B2NP in Amm2 by PBE+D3 → lowest optical phonon frequency at Γ (imaginary shown as negative) 371.1 cm-1
Ta2HfCN2 in P3m1 by PBEsol → lowest optical phonon frequency at Γ (imaginary shown as negative) 99.97 cm-1
OsSi in P213, cell parameters taken from CoSi by PBE → lowest optical phonon frequency at Γ (imaginary shown as negative) 163.9 cm-1
Ru2Ge3 in I4/mmm by PBEsol → lowest optical phonon frequency at Γ (imaginary shown as negative) 101.6 cm-1
InKSe2 in I4/mcm by PBEsol → lowest optical phonon frequency at Γ (imaginary shown as negative) 62.64 cm-1, direction-averaged optical dielectric constant 6.139, average κ_L at 300 K 1.775 W m-1 K-1, κ_lat ⊥ c at 300 K 0.915 W m-1 K-1, lattice thermal conductivity in the c direction at 300 K 3.497 W m-1 K-1, Tr(κ_L)/3 at 300 K with zero isotopic mass variance 1.791 W m-1 K-1
InScN2 in P3m1 by PBE → lowest optical phonon frequency at Γ (imaginary shown as negative) 120.6 cm-1
Zr3CN2 in I4/mmm by r²SCAN → lowest optical phonon frequency at Γ (imaginary shown as negative) 175.8 cm-1
TiHf2CN2 in P-3m1 by PBEsol → lowest optical phonon frequency at Γ (imaginary shown as negative) 119.3 cm-1, phonon resistivity ρ_ph perpendicular to c at T = 300 K 23.32 micro-ohm cm, ρ_ph(300 K) along c 21.15 micro-ohm cm, total EPC strength λ 0.674, mean free path l_e of conduction electrons at 300 K 5.031 nm
RhRu3 in P-6m2 by PBEsol → lowest optical phonon frequency at Γ (imaginary shown as negative) 129.8 cm-1
TiHfN in Pmn21 by PET-OMat-S (machine-learned potential) → lowest optical phonon frequency at Γ (imaginary shown as negative) 70.33 cm-1
ZnCa2N2 in I4/mmm, biaxial ε_∥ = +0.8%, (001) plane by PBEsol → lowest optical phonon frequency at Γ (imaginary shown as negative) 158.6 cm-1, average κ_L at 300 K 10.00 W m-1 K-1, κ_lat ⊥ c at 300 K 8.421 W m-1 K-1, lattice thermal conductivity in the c direction at 300 K 13.16 W m-1 K-1, Tr(κ_L)/3 at 300 K with zero isotopic mass variance 10.61 W m-1 K-1
AlSc2N3 in P-3m1, biaxial ε_∥ = +1%, (10-10) plane by PBEsol → lowest optical phonon frequency at Γ (imaginary shown as negative) 175.6 cm-1, average κ_L at 300 K 18.71 W m-1 K-1, κ_lat ⊥ c at 300 K 19.27 W m-1 K-1, lattice thermal conductivity in the c direction at 300 K 17.59 W m-1 K-1, Tr(κ_L)/3 at 300 K with zero isotopic mass variance 18.71 W m-1 K-1
Ir3Hf in Pm-3m by PBEsol → lowest optical phonon frequency at Γ (imaginary shown as negative) 134.6 cm-1, mean free path l_e of conduction electrons at 300 K 9.531 nm
fluorite-type Ga2Au by PBEsol → lowest optical phonon frequency at Γ (imaginary shown as negative) 142.6 cm-1, mean free path l_e of conduction electrons at 300 K 11.42 nm
cubic SnMg2, cell parameters taken from Mg2Pb by PBEsol → lowest optical phonon frequency at Γ (imaginary shown as negative) 178.3 cm-1
TaMo3 in Pm-3m by r²SCAN → lowest optical phonon frequency at Γ (imaginary shown as negative) 102.7 cm-1